DFT results

Compound  Symmetry  Method  Remark  Result
monoclinic In$_{2}$Mg$_{9}$O$_{12}$  C2/m  r²SCAN  -  volume of the conventional unit cell (138 atoms) 1416 Å³; volume per atom 10.26 Å³
EuCd2P2  P-3m1, #164  rVV10  -  volume of the conventional unit cell (5 atoms) 118.1 Å³; volume per atom 23.62 Å³
anatase HfO2  I41/amd  rev-vdW-DF2  -  volume of the conventional unit cell 165.0 Å³; number of formula units Z 4
Ca2ZrPt7P3  I-4m2  HSEsol  -  volume of the conventional unit cell 435.9 Å³; number of atoms in the cell 26; volume per atom 16.76 Å³
monoclinic Hf$_{2}$InBiO$_{8}$  P2  r²SCAN  -  volume of the conventional unit cell 152.3 Å³; number of formula units Z 1
orthorhombic ZnMgCo$_{4}$La$_{2}$  Amm2  HSE06  doubtful  volume of the conventional unit cell 348.9 Å³; number of formula units Z 2
AuAg3  Pmm2  LDA  -  volume of the conventional unit cell 64.80 Å³; number of formula units Z 1
MnPd5  Cmmm  PET-OMat-S (machine-learned potential)  -  volume of the conventional unit cell 181.8 Å³; number of formula units Z 2